1. Mg3Sc4N6 (space group R-3m): r2SCAN net moment 0.00 μB/formula unit
2. BaC2O4 (space group I4/mcm): PBE0 magnetic moment 0.00 μB/formula unit
3. HgTaS3 (space group Cmcm): r2SCAN net magnetic moment 0.00 μB/formula unit
4. MnIn2 (space group P4/mmm): WC (remark: other calculations of this phase find no net moment) magnetic moment 2.78 μB/formula unit
5. SrAgF4 (space group I4_1/a): r2SCAN magnetic moment 0.00 μB per formula unit
6. Ag2Al2Te3S (space group C2): r2SCAN+rVV10 total magnetic moment 0.00 μB per formula unit
7. K2VBr6 (space group C2/m): WC total magnetic moment 1.00 μB/formula unit
8. Ni3S (space group C2/m): r2SCAN total magnetic moment 0.00 μB/formula unit
9. La3Sc2Sn3 (space group P6_3/mcm): r2SCAN+rVV10 net moment 2.74 μB/formula unit
10. SrFe2As2 (space group I4/mmm): PBE net magnetic moment 0.00 μB per formula unit
11. CdCoO2 (space group Pmmm): PBEsol magnetic moment per formula unit 0.00 μB
12. antiperovskite Ni3PdN: r2SCAN magnetic moment per formula unit 1.91 μB
13. Cs3ZnMn2Cl9 (space group R3m): r2SCAN+U+rVV10 magnetic moment per formula unit 0.00 μB
14. K3OsS4 (space group I4/mmm): r2SCAN (remark: another spin order may be lower) total spin moment 1.19 μB/formula unit
15. Sm2B3C2 (space group Cmmm): r2SCAN (remark: 4f moments left out) net moment per formula unit 0.00 μB
16. SrCuFe2F8 (space group Cmmm): TM (remark: another spin order may be lower) net moment 9.0 μB/formula unit